First-principles data

crystal & symmetry & case & theory & remark & surface energy γ [J m⁻²] \\
\hline
AgCd2GaO4 & I-42m & (110) surface & DFT-r2SCAN & - & 0.98 \\
CuNi4S8 & F-43m & (100) surface & DFT-r2SCAN & - & 0.42 \\
ScPt2Sn & Fm-3m & (100) surface, ending in half a plane of Pt over ScSn & DFT-r2SCAN & - & 1.27 \\
CuV2O6 & P-1 & (100) surface & DFT-r2SCAN & perhaps lowered by a distortion & 0.58 \\
Cs$_3$BAs$_2$ & C2/c, no. 15 & (22$\bar{1}$) surface plane & DFT-r2SCAN & - & 0.19 \\
ScVCoB$_6$ & P2/m, no. 10 & (11$\bar{5}$) surface plane, spin-unpolarized & DFT-r2SCAN & - & 2.41 \\
TiWRe2 & R-3m & (0001) surface & DFT-PBEsol & - & 3.63 \\
ordered ZnSb$_{0.5}$As$_{0.5}$ & P2$_1$2$_1$2$_1$, no. 19 & (010) surface plane & r2SCAN+rVV10 & - & 0.60 \\
SrMgGe & Pnma, no. 62 & (101) surface plane, SrGe-terminated, with Sr beneath & DFT-r2SCAN & - & 0.72 \\
MgYPd & Pnma, no. 62 & (001) surface plane, 17.1 Å thick & DFT-HSE06 & doubtful: it includes the strain energy of another functional's geometry & 1.19 \\
LiDy$_2$VO$_6$ & Pm, no. 6 & (11$\bar{1}$) surface plane & DFT-r2SCAN & - & 0.71 \\
Cs$_2$CuAuI$_6$ & I4/mmm, no. 139 & (100) surface plane, 12.1 Å thick & DFT-PBEsol & - & 0.10 \\
Ba$_2$MnTaO$_6$ & I4/mmm, no. 139 & (001) surface plane, terminated by half a plane of Ba, with O beneath & r2SCAN+U & - & 1.11 \\
Ir$_3$Co$_4$Pt & P4mm, no. 99 & (110) surface plane, 5.6 Å thick & DFT-HSE06 & doubtful: it includes the strain energy of another functional's geometry & 2.31 \\
HfTa$_2$Nb$_2$W$_{12}$Os$_2$ & C2/m, no. 12 & (601) surface plane & DFT-r2SCAN & - & 3.46 \\
Cu$_3$SeBr$_2$ & Imm2, no. 44 & (031) surface plane & DFT-r2SCAN & - & 0.18 \\
La$_3$RuSi$_3$ & C2/m, no. 12 & (20$\bar{1}$) surface plane, La-terminated, with La and La beneath & DFT-r2SCAN & - & 0.62 \\
AuSn$_4$Sb$_2$ & C2/m, no. 12 & (100) surface plane, 5.9 Å thick & DFT-PBEsol & - & 0.23 \\
Al2GeS & I-42d & (110) surface & r2SCAN+rVV10 & - & 0.89 \\
Cs8Cu16PtV7Se32 & P1 & (1-11) surface & r2SCAN+rVV10 & may be polar & 0.30 \\
rutile chromium(IV) oxide & P4$_2$/mnm, no. 136 & (100) surface plane, 4.4 Å thick & rev-vdW-DF2+U & doubtful: it includes the strain energy of another functional's geometry & 1.44 \\
copper dinitrate & P4$_1$2$_1$2, no. 92 & (210) surface plane & r2SCAN+U+rVV10 & perhaps lowered by a distortion & 0.04 \\
PbSnS$_2$ & Pmmn, no. 59 & (100) surface plane, 6.2 Å thick & DFT-PBEsol & - & 0.57 \\
YTiGe & I4/mmm, no. 139 & (103) surface plane, terminated by half a plane of Ti, with Ge beneath & DFT-r2SCAN & - & 1.71 \\
Sr2GaNbO6 & I4/m & (100) surface, ending in half a plane of O over half a plane of O and Sr2GaNbO2 & DFT-r2SCAN & - & 1.31 \\
cupric chromate & C2/c, no. 15 & (11$\bar{1}$) surface plane & r2SCAN+U+rVV10 & - & 0.64 \\
stillwellite-type BaBAsO$_5$ & - & (10$\bar{1}$0) surface plane, O-terminated, with O and BaAs beneath & DFT-r2SCAN & - & 0.53 \\
VFe5AlSi3 & R3m & (11-20) surface, no spin & DFT-r2SCAN & - & 2.69 \\
rock-salt lanthanum monoselenide & Fm$\bar{3}$m, no. 225 & (110) surface plane, terminated by half a plane of LaSe, with LaSe beneath & r2SCAN+rVV10 & - & 1.04 \\
NdP & Fm-3m & (111) surface, ending in half a plane of Nd over P & DFT-r2SCAN & - & 1.75 \\
CuClI & P$\bar{1}$, no. 2 & (100) surface plane, 16.2 Å thick & PBEsol+D3(BJ) & doubtful: it includes the strain energy of another functional's geometry & 0.40 \\
LaCuNiGe$_2$ & P4/nmm, no. 129 & (100) surface plane, 6.3 Å thick & DFT-HSE06 & doubtful: it includes the strain energy of another functional's geometry & 1.39 \\